Simulation summary

Nb2Cs5S4Cl9 (Immm), vacant sulfur site | r2SCAN+rVV10 with HSE06 band edges | spectral width of the emission at T = 300 K (h⁺ capture, initial q = -1): 0.38 eV
La3NbO7 (Cmcm), O vacancy, site 16h at 0.12 0.31 0.53 | r2SCAN with HSE06 band edges (remark: further charges may be stable; The perfect crystal gains by a distortion that a defect or a carrier set off in another calculation, so it is probably unstable at 0 K, and these numbers are for the undistorted form) | spectral width of the emission at T = 300 K (h⁺ capture, initial q = +1): 0.58 eV
Bi3SbO7 (P-1), N on O's site, site 2i at 0.09 0.93 0.27 | r2SCAN with HSE06 band edges | emission bandwidth at 300 K for electron capture by a center of charge 0: 0.51 eV
Li2CdSiS4 (Pmn21), Ag on Cd's site | r2SCAN with HSE06 band edges (remark: further charges may be stable) | emission bandwidth at 300 K for electron capture by a center of charge 0: 0.39 eV
α-NdB3O6, substitutional carbon on the oxygen site, 8f lattice site located at 0.1, 0.31, 0.99 | r2SCAN with HSE06 band edges (remark: further charges may be stable) | spectral width of the emission at T = 300 K (h⁺ capture, initial q = -2): 0.83 eV
K2GeI6O18 (R-3), substitutional nitrogen on the oxygen site, 18f lattice site located at 0.08, 0.16, 0.1 | r2SCAN with HSE06 band edges | emission bandwidth at 300 K for electron capture by a center of charge 0: 0.67 eV
ScCuS2 (P3m1), substitutional vanadium on the scandium site | r2SCAN with HSE06 band edges | emission bandwidth at 300 K for electron capture by a center of charge 0: 0.25 eV
stannite HgCu2SiTe4, substitutional phosphorus on the silicon site | HSE | spectral width of the emission at T = 300 K (h⁺ capture, initial q = 0): 0.24 eV
K2MgH4 (I4/mmm), Sm on K's site | r2SCAN with HSE06 band edges | spectral width of the emission at T = 300 K (h⁺ capture, initial q = +1): 0.75 eV
β-V2Mg2O7, substitutional molybdenum on the vanadium site, 2i site at (0.46, 0.15, 0.36) | DD-RSH-CAM (remark: further charges may be stable) | emission bandwidth at 300 K for electron capture by a center of charge +1: 0.86 eV
monoclinic Bi2Te4O11, substitutional iron on the tellurium site, at (0.04, 0.16, 0.25) on a 4e lattice site | r2SCAN with HSE06 band edges (remark: further charges may be stable) | spectral width of the emission at T = 300 K (h⁺ capture, initial q = -2): 0.60 eV
GeNb2O6 (Cc), substitutional fluorine on the oxygen site, Wyckoff site 4a, x = 0.06, y = 0.08, z = 0.29 | r2SCAN with HSE06 band edges (remark: further charges may be stable) | spectral width of the emission at T = 300 K (h⁺ capture, initial q = 0): 0.55 eV
MgLi2Br4 (Cmmm), substitutional copper on the magnesium site | r2SCAN with HSE06 band edges | emission bandwidth at 300 K for electron capture by a center of charge 0: 0.47 eV
pseudowollastonite-type BaGeO3, substitutional potassium on the barium site, Wyckoff 4c, x = 0.25, y = 0.25, z = 0 | r2SCAN with HSE06 band edges (remark: further charges may be stable) | emission bandwidth at 300 K for electron capture by a center of charge 0: 0.70 eV